Computed values

RuAl3 [P42/mnm]; r²SCAN; magnetic moment: 0.00 μB/formula unit
trigonal Sr3Nb6F20 [P-3m1, No. 164]; r²SCAN; magnetic moment: 0.00 μB/formula unit
tetragonal Fe2PtAlC [P4/mmm, No. 123]; DFT-LDA (remark: another spin order may be lower); magnetic moment: 1.23 μB/formula unit
monoclinic MgCu5O6 [Cm, No. 8]; GGA-PBE (remark: another spin order may be lower); magnetic moment: 1.65 μB/formula unit
tetragonal Ba2Fe2OSe2F2 [I4/mmm, No. 139]; r²SCAN (remark: other calculations of this phase find no net moment); magnetic moment: 8.00 μB/formula unit
rhombohedral Ta4MnAl7 [R-3m, No. 166]; r²SCAN; magnetic moment: 0.00 μB/formula unit
rhombohedral InGeSe3 [R-3, No. 148]; HSE; magnetic moment: 0.00 μB/formula unit
cubic ThScIr2 [Fm-3m, No. 225]; r²SCAN; magnetic moment: 0.00 μB/formula unit
orthorhombic Dy2SF4 [Immm, No. 71]; GGA-PBE (remark: 4f moments left out); magnetic moment: 0.00 μB/formula unit
Hf2Ni2Bi3 [R3m]; r²SCAN; magnetic moment: 0.00 μB/formula unit
hexagonal MnCoGe [P-62m, No. 189]; r²SCAN (remark: doubtful: it relaxed to a cell whose proportions differ from the given one's by over 8%); magnetic moment: 4.72 μB/formula unit
tetragonal NaSrB2S4 [I4/mcm, No. 140]; r²SCAN; magnetic moment: 1.00 μB/formula unit